When the (010) Ba2SrTi3O9 surface (Cmm2) (terminated by half a plane of O over BaTiO, 2 O and SrTiO, from the bulk band edges) is calculated with r²SCAN, the valence band maximum below the vacuum level is 5.91 eV. We ran r2SCAN+rVV10 on the (110) surface of C6H8CdN10O4 (C2/c) (ending in H over N, from the bulk band edges) and found that its valence band maximum below the vacuum level is 7.13 eV. When the (011) C10H12FeN6O2PdS4 surface (P-1) (terminated by C over H, from the bulk band edges) is calculated with r2SCAN+rVV10, the valence band maximum below the vacuum level is 4.62 eV. We ran r²SCAN on the (101) facet of bismuth indate (BiInO3) (Pnma) and found that its valence band maximum below the vacuum level is 5.08 eV. When the (100) SrLa2WO7 surface (P21/c) is calculated with r²SCAN, the valence band maximum below the vacuum level is 3.97 eV. When the (100) surface of GaRuSbO6 (P42nm) (ending in O (out of 3 O) over 2 O (out of 3 O) and GaRuSb, from the bulk band edges) is calculated with HSE, the valence band maximum below the vacuum level is 7.11 eV. When the (111) CsCdAuS2 surface (Cmme) (terminated by half a plane of Au over Cs, from the bulk band edges) is calculated with HSE, the valence band maximum below the vacuum level is 4.66 eV. When the (011) surface of Mg2Co3O8 (P-1) (ending in O over O and MgCo, from the bulk band edges) is calculated with r2SCAN+U, the valence band maximum below the vacuum level is 7.01 eV.